Simulation summary

- CrRbCl₃ [P1̄]: r2SCAN+U+rVV10 energy of formation -1.75 eV per atom
- GeS(100) (Pnma)/SnO₂(110) (P4₂/mnm) junction: r2SCAN+rVV10 work of separation 0.663 J/m², shortest distance across 2.01 Å, interface dipole -1.19 eV
- Mn5O8 [C2/m]: r2SCAN+U bulk over shear modulus 1.67, longitudinal sound speed 6.00 km/s, transverse sound speed 3.46 km/s, mean sound speed 3.84 km/s, Debye temperature 500 K, minimum lattice thermal conductivity 1.4 W/(m K)
- Mg3Hf2TiN6 [C2/m], (100) surface, 13.2 Å film: HSEsol surface ionization energy 4.52 eV
- Ir₆HfSc [P4/mmm]: DFT (r2SCAN) energy of formation -0.75 eV per atom
- BiNa₂SbSe₄ [P2₁/m]: r2SCAN, of the electrons alone, at long wavelengths birefringence 0.938, refractive index 3.098
- Cu₄LiPt₇ [Pmm2]: DFT (PBEsol) density of states within about 0.4 eV of the Fermi level 0.723 states/eV per atom
- WNiDyNaO₆ [P2₁]: r2SCAN+U and HSE06 (remark: signs depend on the cell's orientation) piezoelectric strain coefficient (d34) 6.8 pC/N, piezoelectric strain coefficient (d36) 0.1 pC/N
- C₄H₅N₃BrCl [P1̄]: r2SCAN+rVV10 electron density of states mass 5.8 m_e, effective density of conduction states at 300 K 3.5e+20 per cm³, distance to the next conduction band 0.24 eV, hole mass 1.7 m_e, hole density of states mass 3.0 m_e, effective density of valence states at 300 K 1.3e+20 per cm³
- FeNa₂F₆ [I4/mmm]: r2SCAN+U electrons per atom (filled shells, Fe 3d) 5.5, band centre from the valence band top (filled shells, Fe 3d) -6.12 eV, electrons per atom (filled shells, F 2p) 5.6, band centre from the valence band top (filled shells, F 2p) -2.97 eV
- CuBO₃ [Pmma]: r2SCAN+U+rVV10 calculated band gap 0.43 eV
- Ag₂CuN₄O₁₂ [P1̄]: DFT (r2SCAN) nearest neighbours (N–O) 1.23 Å, nearest neighbours (Cu–O) 1.94 Å, nearest neighbours (Ag–O) 2.40 Å
- Ga₃Co₄Mn [Pmmm], under biaxial strain of +0.8% in the (100) plane: DFT (PBEsol) lattice constant a 2.850 Å, lattice constant b 4.033 Å, lattice constant c 8.066 Å, density 8.954 g/cm³, mean distance to the nearest neighbour 2.452 Å, shortest distance from Mn to its first shell of neighbours 2.465 Å
- CdMg₃Te₄ [P4̄3m], Nd_Cd center: r2SCAN+rVV10 with HSE06 band edges (remark: further charges may be stable) emission width at 300 K (hole capture at charge 0) 0.25 eV
- WSeS (tungsten sulfoselenide) [P6̄m2]: r2SCAN+rVV10 mean Bader charge (W) 1.31 e, mean Bader charge (Se) -0.57 e, mean Bader charge (S) -0.74 e
- C₈H₂₀Br₂N₂ [P2₁/c]: r2SCAN+rVV10 quadrupole coupling size (Br) 11.0 MHz, highest NQR line (Br) 5.72 MHz